DFT results

Ga7Sn6 in R-3m by DFT-r2SCAN => heat of formation 0.20 eV/atom
MgO₂Sr in I4₁/amd by DFT-PBEsol => mean atomic volume 13.4 Å3/atom
CaRh₂Sc in P4/mmm by DFT-HSE06 (remark: doubtful: it includes the strain energy of another functional's geometry) => heat of formation -0.85 eV/atom
Ta3Nb4Co6 in R-3m by DFT-r2SCAN => calculated density 11.3 g cm⁻³
NiGe(212)/Ge(001), O interstitial at the interface, sheet concentration of 1.55×10¹⁴ atoms/cm² by DFT-r2SCAN (remark: another sort of site lies lower; the Fermi level reaches a band edge; an idealized interface; this method failed its lab check) => Δφ_Bn, doped minus clean interface -0.01 eV
Pt2BiTe in P-6m2 by DFT-r2SCAN => absorption cross section per particle volume (C_abs/V) for a small sphere immersed in water, 400 to 700 nm 19 μm²/μm³, absorption cross section per particle volume (C_abs/V) for a small sphere immersed in water, 700 to 1350 nm 3.3 μm²/μm³
Se₂TeZn₃ in Cc, interstitial Te by DFT-HSE06 => double donor level (+2/+1) above E_v 0.42 eV, double donor level (+2/+1) below E_c 1.86 eV
CCr₂NpSi₂ in P4/mmm by DFT-r2SCAN => calculated energy gap including spin-orbit interaction 0.00 eV
OTi₂ in Pnnm by DFT-r2SCAN => average interband dielectric loss factor ε″ over the 800–2500 nm band 29
gold(111) deposited on sodium fluoride (110) by r²SCAN+rVV10 with HSE06 band edges => electron Schottky barrier 4.47 eV
BiFeO₅Zn in P2₁/c by DFT-HSE06 => calculated bandgap energy 1.60 eV
CdCu₂GeS₂Se₂ in C2, Li dopant on a Cd site, defect formation energy minimized over growth conditions by r²SCAN with HSE06 band edges => formation energy E_f of the defect with charge 0 for a Fermi level at the top of the valence band 0.68 eV, formation energy E_f of the defect with charge -1 for a Fermi level at the top of the valence band 0.73 eV
Hf₅K₄O₁₂ in P-3m1 by DFT-r2SCAN => in-plane electron effective mass m*_ab 1.1 m₀, electron effective mass m_e* along the c direction 1.7 m₀
La₅N₆Ni₂Sr in P4/mmm by DFT-r2SCAN => mean atomic volume 17.7 Å3/atom
As₂MgPd₆ in C2/m by DFT-r2SCAN => plasma frequency ω_p 4.18 eV, RMS Fermi velocity 5.55 ×10⁵ m/s, product of resistivity and mean free path 16.3 ×10⁻¹⁶ Ω m², ħω_p,min 3.14 eV, highest plasma frequency ω_p in any direction 4.86 eV, ρλ product along the best axis 12.1 ×10⁻¹⁶ Ω m²
N₆SrZr₄ in Cmcm by DFT-r2SCAN => Sr root mean square displacement (1D RMSD) at 0 K 0.037 Å, Zr root mean square displacement (1D RMSD) at 0 K 0.033 Å, N root mean square displacement (1D RMSD) at 0 K 0.053 Å
γ-O₂Se in Pmc2₁ by r²SCAN+D3(BJ) => directionally averaged hole effective mass (harmonic mean) 2.720 m₀
Al₃MoSc₂ in R-3m by rMS-RPBEl => mean atomic volume 18.4 Å3/atom
Rb2Sc2HfS6 in C2/m by r²SCAN+rVV10 => valence-band separation E_v1 − E_v2 0.00 eV
AsRb₂SbZn₂ in P-6m2 by r²SCAN+rVV10 => Fermi-level DOS projected onto Zn 3d orbitals (per eV per Zn atom) 0.001, Fermi-level DOS projected onto Sb 5s orbitals (per eV per Sb atom) 0.00, Fermi-level DOS projected onto Sb 5p orbitals (per eV per Sb atom) 0.043, Fermi-level DOS projected onto As 4s orbitals (per eV per As atom) 0.001, Fermi-level DOS projected onto As 4p orbitals (per eV per As atom) 0.00
Mg2SeTe in R-3m, +0.5% uniaxial strain along [1-100] by SOGGA11 (remark: without LO-TO splitting) => highest-frequency Γ mode without LO–TO splitting 314 cm^-1
Bi₂CsEu₂K in P4mm by r²SCAN+rVV10 => on-site magnetic moment m_Eu 6.93 μB
Al₅S₈ in F-43m by DFT-r2SCAN => absorption cross section per particle volume (C_abs/V) for a small sphere immersed in water, 400 to 700 nm 0.71 μm²/μm³, absorption cross section per particle volume (C_abs/V) for a small sphere immersed in water, 700 to 1350 nm 10 μm²/μm³
Al₃BaGe₃ in Pm-3n by DFT-r2SCAN => unscreened intraband plasma energy 3.66 eV, lowest plasmon energy 12.92 eV, solar absorptivity of the opaque material 54 %, luminous transmittance of a 10 nm thick film 23 %, average interband dielectric loss factor ε″ over the 800–2500 nm band 11